## MgY2Al (Fm-3m, No. 225)
PET-OMAD-S (machine-learned potential) results
G_VRH: 30.66 GPa
polycrystalline Young's modulus (Hill): 76.57 GPa
elastic constant C11: 68.11 GPa
elastic constant C12: 42.12 GPa
elastic constant C44: 53.80 GPa
VRH Poisson's ratio: 0.249

## CdUO4 (cadmium uranate) (Cmmm, No. 65), electron carriers
r2SCAN+SOC results
remark: The electrons are so heavy that they may hop rather than move in bands, which the calculation assumes
Seebeck coefficient α for a doping density of 1e+18/cm³ at 300 K: -787 μV/K
Seebeck coefficient α for a doping density of 1e+19/cm³ at 300 K: -588 μV/K
Seebeck coefficient α for a doping density of 1e+20/cm³ at 300 K: -390 μV/K
Seebeck coefficient α for a doping density of 1e+21/cm³ at 300 K: -197 μV/K

## Mo3Te2Se2S2 (P3m1, No. 156), electron carriers
r2SCAN+SOC results
remark: The undoped crystal's own electrons and holes change the coefficient by 10 μV/K or more up to 10²⁰ per cm³ at 300 K, up to 10²⁰ at 600 K and up to 10²⁰ at 900 K, and the second set's often at heavier doping and lower temperature too. Those values, of which some even have their sign reversed, hang on the overlap, and on giving electrons and holes the same relaxation time. r2SCAN can close a real gap. HSE06 gives these bands no gap
Seebeck coefficient α for a doping density of 1e+18/cm³ at 900 K: -1 μV/K
Seebeck coefficient α for a doping density of 1e+19/cm³ at 900 K: -2 μV/K
Seebeck coefficient α for a doping density of 1e+20/cm³ at 900 K: -16 μV/K
Seebeck coefficient α for a doping density of 1e+21/cm³ at 900 K: -34 μV/K

## LaPrI6 (Amm2, No. 38)
r2SCAN+rVV10 results
remark: 4f levels left out
formation energy relative to the convex hull: 1 meV atom⁻¹
density: 5.58 g/cm^3
ΔE_f with SOC: -1.700 eV per atom